Compound  Symmetry  Functional  Remark  Result
orthorhombic InB4P2As3  No. 44  SCAN  -  unit cell volume (20 atoms) 296.3 Å³
monoclinic RbSc4S6  No. 12  r2SCAN  -  unit cell volume (44 atoms) 993.5 Å³; volume per atom 22.58 Å³
tetragonal MgPbBi2  No. 123  PET-OMat-S (machine-learned potential)  -  unit cell volume 118.6 Å³; number of formula units Z 1
orthorhombic InB6P7  No. 44  GFN1-xTB (tight binding)  -  unit cell volume 374.4 Å³; number of atoms in the cell 28
tetragonal Ag2GaInTe4  No. 82  PET-OMat-S (machine-learned potential)  -  unit cell volume 534.0 Å³; number of atoms in the cell 16
trigonal Ga3AlN3Sb  No. 156  PBEsol  -  unit cell volume (Z = 1) 118.7 Å³; volume per atom 14.83 Å³
trigonal TlAlPSb  No. 156  r2SCAN  -  unit cell volume (4 atoms) 111.7 Å³; volume per atom 27.93 Å³
rhombohedral Pb7Si3  No. 160  BEEF-vdW  -  unit cell volume (hexagonal axes) 1078 Å³; number of atoms in the cell 30; volume per atom 35.95 Å³
cubic OsO3  No. 227  r2SCAN  -  unit cell volume 1023 Å³; number of formula units Z 16
wurtzite ZnSe  -  PBEsol+D3  -  unit cell volume 89.59 Å³; number of formula units Z 2
tetragonal Cd4ZnO5  No. 79  MACE-MPA-0 (machine-learned potential)  -  unit cell volume (20 atoms) 258.7 Å³; volume per atom 12.94 Å³
monoclinic MgHg3S2SeTe  No. 8  PBEsol+D3(BJ)  doubtful: it relaxed to a cell whose proportions differ from the given one's by over 8%  unit cell volume (16 atoms) 412.9 Å³